DFT results

At the r²SCAN level, Ag$_{3}$Hf$_{2}$F$_{14}$ (P$\bar{1}$) shows a formation energy of -2.75 eV/atom.
According to r²SCAN, Co4PdSe8 (F-43m) has a field gradient Vzz (Co) of -0.57 ×10²¹ V/m², a field gradient's asymmetry (Co) of 0.00, a quadrupole coupling size (Co) of 5.74 MHz, a highest NQR line (Co) of 1.23 MHz and a field gradient Vzz (Pd) of 0.00 ×10²¹ V/m².
According to HSE06, ordered In$_{0.75}$Al$_{0.25}$Sb$_{0.25}$P$_{0.5}$As$_{0.25}$ (Ima2) has a lattice constant a of 8.466 Å, a lattice constant b of 8.516 Å, a lattice constant c of 12.02 Å, a density of 4.830 g/cm³, a mean distance to the nearest neighbour of 2.544 Å and a shortest distance from Al to its first shell of neighbours of 2.443 Å.
At the r²SCAN level, Mn2Co (Imma) shows a magnetic moment of 1.65 μB/atom.